r²SCAN gives CaRuSi (space group P4/nmm) a convex hull distance ΔE_hull of 0.0 meV atom⁻¹, an atomization energy per atom of 5.07 eV per atom, a density of states at the Fermi level of 0.32 per eV per atom, a bare linear specific-heat coefficient γb of 2.28 mJ/(mol K²) and a crystallographic density Dx of 4.68 g/cm³.